Crystal & Symmetry & System & Method & Remark & Result \\
\hline
monoclinic cesium tin chloride & P2_1/c, no. 14 & - & r²SCAN+SOC & - & valence spin splitting 0.00 meV; valence spin splitting coefficient α 0.00 eV Å; conduction spin splitting 0.00 meV; conduction spin splitting coefficient α 0.00 eV Å \\
ordered Si0.3Ge0.7 & R3m, no. 160 & +2% biaxial strain in the (0001) plane & Tersoff (force field) & without LO-TO splitting & highest zone-center phonon 467 cm⁻¹ \\